Computed values

[r2SCAN+rVV10] FeB-type LaSi (110): E_vac − EF = 2.88 eV
[DFT-r2SCAN] La4NiSn3 in Pmm2: DOS at EF with SOC = 0.77 per eV per atom